DFT results

Formula & Space group & Method & Remark & Formation energy per atom [eV per atom] \\
\hline
Zn$_{3}$Pt$_{4}$YSr$_{2}$ & #115 & r2SCAN & - & -0.82 \\
PdPt$_{5}$Ta$_{4}$ & #123 & PET-MAD-S 1.6 (machine-learned potential) & - & -0.59 \\
Pt$_{2}$RhGe$_{4}$ & #12 & r2SCAN & - & -0.42 \\
AlMgBa & #12 & r2SCAN & - & -0.12 \\
In$_{7}$Pd$_{4}$La$_{3}$ & #12 & r2SCAN & - & -0.76 \\
TiMn$_{8}$Y$_{7}$Te$_{8}$O$_{48}$ & #2 & r²SCAN+U & - & -2.23 \\
Sn$_{3}$ZnPd$_{4}$Sr$_{2}$ & #115 & r2SCAN & - & -0.71 \\
InNi$_{2}$U$_{2}$ & #127 & HSE06 & doubtful: it includes the strain energy of another functional's geometry & -0.39 \\
Mn$_{2}$NbTe$_{6}$ & #12 & SevenNet-l3i5 (machine-learned potential) & doubtful: it includes the strain energy of another functional's geometry & -0.28 \\
BaAs$_{2}$Nb$_{2}$O$_{9}$ & #139 & rev-vdW-DF2 & - & -2.28 \\
AlCuSTe & #24 & PET-OMat-S (machine-learned potential) & - & -0.52 \\
IrNaK$_{2}$H$_{6}$ & #225 & LDA & - & -0.50 \\
InAlSc$_{2}$O$_{6}$ & #14 & WC & doubtful: it includes the strain energy of another functional's geometry & -3.07 \\
Ag$_{4}$Hf$_{3}$ & #139 & r2SCAN & - & -0.07 \\
Al$_{12}$Mg$_{16}$Th & #217 & r2SCAN & - & -0.06 \\
GaFe$_{4}$Hf & #216 & r2SCAN & - & -0.13 \\